Computed values

We ran HSE06 on Pd on Si's site in amorphous Si2N2O (mean over sites) (remark: this method missed its lab check in oxides; a learned potential made the glass; only 3 of 6 sites gave a value) and found that its vertical level below conduction band (charge 0 to +1) is 5.02 eV.